When Zr₆TeSe₅ in P6̄2m, no. 189 is calculated with r2SCAN, the cell volume (Z = 1) is 248.3 Å³.
We ran rVV10 on ordered In₀.₇₅Al₀.₂₅P in Cm, no. 8 and found that its cell volume is 402.2 Å³ and its number of atoms in the cell is 16.